Calculated properties

With r2SCAN meta-GGA, we obtain for VCo2Rh (#123) an average Bader charge of V of 1.16 e, an average Bader charge of Co of -0.14 e and an average Bader charge of Rh of -0.88 e.